DFT results

silica (C2, No. 5) was studied in N12, where its unit cell volume (24 atoms) equals 386.1 Å³ and its volume per atom equals 16.09 Å³.
ordered WS₀.₅Se₁.₅ (P3m1, No. 156) was studied in GFN1-xTB (tight binding), where its volume of the unit cell equals 109.9 Å³ and its number of atoms in the cell equals 6.
ZrRhCoAl (F-43m, No. 216) was studied in PBEsol (remark: not the ground state), where its cell volume (16 atoms) equals 232.4 Å³.
Within r2SCAN, Ti₂Pd₃Au (P4mm, No. 99) is found to have a volume of the conventional unit cell of 93.60 Å³, a number of formula units Z of 1 and a volume per atom of 15.60 Å³.
Within r2SCAN+rVV10, Al₂InP₃ (P6₃22, No. 182) is found to have a unit cell volume (12 atoms) of 212.5 Å³.
Pb₃ZnS₃Te (Pm, No. 6) was studied in rMS-RPBEl, where its unit cell volume (Z = 1) equals 265.8 Å³ and its volume per atom equals 33.22 Å³.
zircon-type scandium phosphate (I4₁/amd, No. 141) was studied in r2SCANh, where its conventional cell volume equals 250.1 Å³, its number of atoms in the cell equals 24 and its volume per atom equals 10.42 Å³.
LaNiC2 (Amm2) was studied in PBEsol, where its volume of the conventional unit cell (Z = 2) equals 107.9 Å³.
Nb₃TiC₄ (Cmmm, No. 65) was studied in MACE-MPA-0 (machine-learned potential), where its unit cell volume (16 atoms) equals 177.6 Å³.
Zr3Ti3Ge2P (P-62m) was studied in r2SCAN, where its unit-cell volume equals 157.8 Å³ and its number of formula units Z equals 1.
IrPd (P4/mmm) was studied in PBE, where its volume of the conventional unit cell (Z = 1) equals 29.59 Å³ and its volume per atom equals 14.79 Å³.
In2Al2N3As (Cm) was studied in r2SCAN, where its volume of the unit cell (Z = 2) equals 248.9 Å³.